Calculated properties

Task: estimate the WC result for C20Br14N4 in P-1 (at 3 GPa).
Answer: electron effective mass m* 1.59 m_e

Q: What does HSE06 give for an O-site vacancy in glassy O-Al-Hf (25 at.% Al and 12.5 at.% Hf, balance O) (remark: this method missed its lab check; a learned potential made the glass)?
A: The 1σ site-to-site variation in the vertical trap level above EV, charge state change +2 to +1 is 0.28 eV, the 1σ site-to-site variation in the vertical trap level above EV, charge state change +1 to +2 is 0.40 eV, the 1σ site-to-site variation in the vertical trap level above EV, charge state change +1 to 0 is 0.25 eV, the 1σ site-to-site variation in the vertical trap level above EV, charge state change 0 to +1 is 0.53 eV, the 1σ site-to-site variation in the vertical trap level above EV, charge state change -1 to 0 is 0.35 eV and the 1σ site-to-site variation in the vertical trap level above EV, charge state change -2 to -1 is 0.65 eV.

Task: estimate the r²SCAN result for MgV2B6 in R-3m.
Answer: total magnetic moment per atom 0.00 Bohr magnetons per atom

Q: What does HSE06 give for Mg3Ni3MnO8 in R-3m?
A: The maximum absolute local magnetic moment on Mn (atomic-sphere integration) is 2.69 μ_B, the maximum absolute local magnetic moment on Ni (atomic-sphere integration) is 1.71 μ_B and the maximum absolute local magnetic moment on O (atomic-sphere integration) is 0.12 μ_B.

Q: What does HSE06 give for Am2Ti3O8 in C2/m?
A: The calculated smallest valence-to-conduction band separation at the same k-point is 0.29 eV.

Task: estimate the r²SCAN result for Sr2MnPt2 in Immm.
Answer: formation energy per atom -0.74 eV per atom

Q: What does r²SCAN give for Mn3NiRh2As3 in Amm2?
A: The avg. Bader charge (Mn) is 0.95 e, the avg. Bader charge (Ni) is -0.04 e, the avg. Bader charge (Rh) is -0.46 e and the avg. Bader charge (As) is -0.63 e.

Task: estimate the r²SCAN result for V2P in Pnma.
Answer: average linear thermal expansivity at T = 300 K 8.1 ppm/°C, average linear thermal expansion coefficient between 300 and 1000 K 9.1 ppm/°C, coefficient of thermal expansion at 300 K in the full quasiharmonic approximation 8.4 ppm/°C, electronic component αe of the coefficient of thermal expansion 0.1 ppm/°C, average Gruneisen parameter at 300 K 1.79 and rate of pressure rise with temperature at constant volume at 300 K 5.2 MPa/K

Q: What does HSE06 give for the N-H pair (N(O)–H(i)) in sinoite (disilicon dinitride oxide)?
A: The metastable (1-/2-) CTL above the VBM is 4.29 eV and the metastable (1-/2-) CTL below the CBM is 2.32 eV.

Task: estimate the r²SCAN result for ScPd4Ag in C2/m.
Answer: bare Drude plasma energy 4.44 eV, minimum unscreened plasma energy over polarizations 3.49 eV, lowest plasmon energy 8.70 eV, fraction of incident sunlight absorbed by an opaque specimen 42 %, daylight transmission at 10 nm thickness 18 % and width of the hyperbolic region 0.00 eV

Task: estimate the HSE06+SOC result for electrons in In3AlSb4 in P-43m.
Answer: S at carrier concentration 1e+18 cm⁻³ and T = 300 K -120 μV K⁻¹, S at carrier concentration 1e+19 cm⁻³ and T = 300 K -43 μV K⁻¹ and S at carrier concentration 1e+20 cm⁻³ and T = 300 K -61 μV K⁻¹

Task: estimate the r²SCAN result for Y2SiSe in I41/amd.
Answer: electric field gradient Vzz at Y -5.49 ×10²¹ V/m², asymmetry parameter of the electric field gradient at Y 0.84, electric field gradient Vzz at Si -0.66 ×10²¹ V/m², asymmetry parameter of the electric field gradient at Si 0.00, electric field gradient Vzz at Se 2.69 ×10²¹ V/m² and asymmetry parameter of the electric field gradient at Se 0.00

Task: estimate the r²SCAN result for a (11-20) slab of CaSiTeO6 in P312 (O-terminated, with O and O beneath).
Answer: calculated band gap at the surface 2.19 eV

Task: estimate the r2SCAN+rVV10 result for a random solid solution of Pb0.889Mg0.111Se in Fm-3m.
Answer: mean nearest-neighbor Pb–Se bond distance 3.07 Å and mean nearest-neighbor Mg–Se bond distance 2.85 Å

Task: estimate the HSE06 result for BaGaN in Cm.
Answer: maximum absolute local magnetic moment on N (atomic-sphere integration) 0.26 μ_B

Task: estimate the r2SCAN+rVV10 result for Fm-3m LuS(100) on Fm-3m MgS(100), fit 2 (remark: this method failed a lab check: work of separation).
Answer: work of separation 0.439 J/m²

Task: estimate the r2SCAN+rVV10 result for a tetragonal tantalum dioxide (100)/cubic argon(111) junction (remark: this method failed a lab check: work of separation).
Answer: work of separation 0.147 J/m²

Q: What does r²SCAN give for CaMg2Ga in P4/nmm?
A: The average Bader volume of Ca is 16.1 Å3, the average Bader volume of Mg is 18.2 Å3 and the average Bader volume of Ga is 46.4 Å3.

Task: estimate the r2SCAN+U result for LuCoO2 in R-3m.
Answer: total magnetic moment per atom 0.00 Bohr magnetons per atom

Q: What does r²SCAN give for AuSn in P6/mmm (on the lattice of CuSn)?
A: The mean nearest-neighbour (NN) spacing is 2.715 Å and the average of the 10 shortest interatomic distances from the Au site is 2.720 Å.

Task: estimate the r²SCAN result for Sc3CrS6 in R-3.
Answer: on-site magnetic moment m_Cr 2.72 μ_B

Q: What does r²SCAN give for HfSiAs in P4/nmm?
A: The ρ × λ (worst axis) is 49.0 ×10⁻¹⁶ Ω m².

Task: estimate the r2SCAN+rVV10 result for glassy Te0.72S0.12Ge0.09In0.07 (remark: a learned potential made the glass).
Answer: mass density (ρ) 5.333 g/cm^3, Young's modulus 20.055 GPa, mean coordination 2.578, mean nearest-neighbour bond distance 2.707 Å and ΔE_form -0.028 eV per atom

Q: What does r²SCAN give for potassium tricyanomethide in P-1?
A: The elastic constant C11 is 17.9 GPa, the elastic constant C12 is 10.6 GPa, the elastic constant C13 is 4.2 GPa, the elastic constant C22 is 35.6 GPa, the elastic constant C23 is 4.7 GPa and the elastic constant C33 is 18.9 GPa.